Calculated properties

rev-vdW-DF2 gives NaHS·H₂O (C2/m) a total spin moment per formula unit of 0.00 μB.
r²SCAN+rVV10 predicts that Ag2CdGeSe4 (I-4) has a total spin moment per formula unit of 0.00 μB.
HISS predicts that MnPt₂Co₃ (C2/m) (remark: another spin order may be lower) has a total spin moment per formula unit of 11.21 μB.
DFT-PBE gives UMn₄P₂ (P4₂/mnm) a total spin moment per formula unit of 0.00 μB.
r²SCAN+D4 predicts that GaSe (C2/m) has a total spin moment per formula unit of 0.00 μB.
SCAN gives Fe₃NiN (Pm3̄m) a total spin moment per formula unit of 8.84 μB.
DFT-r2SCAN predicts that HfTaN₃ (R3̄) has a total spin moment per formula unit of 0.00 μB.
optB88-vdW gives BaLaFeO₄ (I4mm) (remark: doubtful: the result may owe much to the strain of another method's geometry; other calculations of this phase find no net moment) a total spin moment per formula unit of 3.67 μB.
DFT-PBEsol predicts that TlSe (Fm3̄m) has a total spin moment per formula unit of 0.00 μB.
r²SCANh predicts that PdSc32Se32S15 (Cm) has a total spin moment per formula unit of 0.00 μB.
DFT-r2SCAN gives KCaBi (P4/nmm) a total spin moment per formula unit of 0.00 μB.
DFT-r2SCAN predicts that Be₂B₆O₁₁ (P1̄) has a total spin moment per formula unit of 0.00 μB.
DFT-r2SCAN predicts that Li₂RhSi₂ (I4/mmm) has a total spin moment per formula unit of 0.00 μB.
r²SCAN+rVV10 gives Mo₂Sb₃P₂ (P3m1) a total spin moment per formula unit of 0.00 μB.
DFT-r2SCAN gives RbVReO₆ (Ima2) (remark: another spin order may be lower) a total spin moment per formula unit of 1.00 μB.
r²SCAN+rVV10 predicts that LuRhGe₂ (Immm) has a total spin moment per formula unit of 0.00 μB.
DFT-PBEsol predicts that MnFe₂Ni₃ (Pmmm) (remark: another spin order may be lower) has a total spin moment per formula unit of 8.10 μB.
PBEsol+SOC predicts that Ba₂MoZnN (P4/mmm) (remark: another spin order may be lower) has a total spin moment per formula unit of 1.43 μB.
DFT-r2SCAN gives HfTaCo (Fmmm) a total spin moment per formula unit of 0.00 μB.
MN15-L predicts that Sc2FeIr (P4/mmm) (remark: another spin order may be lower) has a total spin moment per formula unit of 1.12 μB.
DFT-HSE06 gives In12NbSb3O28 (C2/m) a total spin moment per formula unit of 0.00 μB.
DFT-r2SCAN predicts that antiperovskite Pr₃InN (remark: 4f moments left out) has a total spin moment per formula unit of 0.00 μB.
DFT-HSE06 predicts that PuIn₂ (P6/mmm) (remark: not the ground state; doubtful: it relaxed to a cell whose proportions differ from the given one's by over 8%) has a total spin moment per formula unit of 5.85 μB.
DFT-r2SCAN gives BaO2·8H2O (C2/c) a total spin moment per formula unit of 0.00 μB.